crystal & symmetry & theory & result \\
\hline
AuRbPo & Pmma & r2SCAN+rVV10 & incompressibility 19 GPa \\
WB2/β-Ga2O3(-201) contact & - & r2SCAN & interfacial energy γ 1.15 J m-2 \\